We ran DFT-HSE06 on Cs₂Rb₂AuBr₂Cl (P2/m) (remark: doubtful) and found that its me* is 0.64 m0.
When PbBi₂O₄ (R3̄m) is calculated with rVV10, the me* is 1.97 m0.
When AgPdSbS₃ (P2₁2₁2₁) is calculated with DFT-r2SCAN, the me* is 1.30 m0.
When RbAlBr₆ (P1) is calculated with r²SCAN+rVV10, the me* is 1.60 m0.